Simulation summary

formula & space group & method & unit cell volume (6 atoms) [Å³] & volume per atom [Å³] \\
\hline
Al$_3$P$_2$As & P3m1, no. 156 & r2SCAN+D3(BJ) & 126.2 & 21.03 \\